First-principles data

We ran r2SCAN meta-GGA on orthorhombic MnRh<sub>2</sub>As (manganese rhodium arsenide) in Immm and found that its interband ε2 (3 eV) is 16 and its interband ε2 (5 eV) is 8.5.
When tetragonal intermetallic Ti<sub>4</sub>MnIr in P4/mmm is calculated with r2SCAN meta-GGA, the interband ε2 (3 eV) is 18 and the interband ε2 (5 eV) is 11.
When rhombohedral SrNi<sub>4</sub>As<sub>2</sub> (strontium nickel arsenide) in R-3m is calculated with r2SCAN meta-GGA, the interband ε2 (3 eV) is 6.8 and the interband ε2 (5 eV) is 6.8.
When Zr8Ga2C3N3 in P-3m1 is calculated with r2SCAN meta-GGA, the interband ε2 (3 eV) is 10 and the interband ε2 (5 eV) is 7.6.
When IrCuGaAl in Cmme is calculated with r2SCAN meta-GGA, the interband ε2 (3 eV) is 20 and the interband ε2 (5 eV) is 11.
We ran r2SCAN meta-GGA on hexagonal intermetallic Ti<sub>2</sub>RuAl<sub>3</sub> in P6<sub>3</sub>/mmc and found that its interband ε2 (3 eV) is 12 and its interband ε2 (5 eV) is 9.3.
We ran r2SCAN meta-GGA on tetragonal intermetallic TiNbZn in P4/nmm and found that its interband ε2 (3 eV) is 17 and its interband ε2 (5 eV) is 10.
We ran r2SCAN+rVV10 on tetragonal intermetallic Nd<sub>2</sub>Bi in I4/mmm and found that its interband ε2 (3 eV) is 11 and its interband ε2 (5 eV) is 11.
We ran r2SCAN meta-GGA on orthorhombic intermetallic VRuIrPt in Pmmm and found that its interband ε2 (0.5 eV) is 45, its interband ε2 (0.75 eV) is 67, its interband ε2 (1 eV) is 73, its interband ε2 (1.25 eV) is 70, its interband ε2 (1.5 eV) is 59 and its interband ε2 (2 eV) is 51.
When hexagonal ZnZr<sub>4</sub>N<sub>3</sub> (zinc zirconium nitride) in P6<sub>3</sub>/mmc is calculated with r2SCAN meta-GGA, the interband ε2 (0.5 eV) is 58, the interband ε2 (0.75 eV) is 58, the interband ε2 (1 eV) is 56, the interband ε2 (1.25 eV) is 39, the interband ε2 (1.5 eV) is 25 and the interband ε2 (2 eV) is 18.
We ran r2SCAN meta-GGA on Y4Mg3Cu in P4/mmm and found that its interband ε2 (0.5 eV) is 50, its interband ε2 (0.75 eV) is 31, its interband ε2 (1 eV) is 25, its interband ε2 (1.25 eV) is 21, its interband ε2 (1.5 eV) is 19 and its interband ε2 (2 eV) is 14.
We ran r2SCAN meta-GGA on cubic SrAu<sub>4</sub>Sb (strontium gold antimonide) in F-43m and found that its interband ε2 (0.5 eV) is 0.44, its interband ε2 (0.75 eV) is 25, its interband ε2 (1 eV) is 21, its interband ε2 (1.25 eV) is 25, its interband ε2 (1.5 eV) is 35 and its interband ε2 (2 eV) is 22.